Q: What does G0W0 from r²SCAN give for Cd2SnGeAs4 in I-4?
A: The G0W0/r2SCAN relative band narrowing at EF is -13 %, the occupied quasiparticle bandwidth from one-shot GW on r2SCAN is 5.15 eV and the quasiparticle renormalization factor Z at EF from G₀W₀ on top of r²SCAN is 0.75.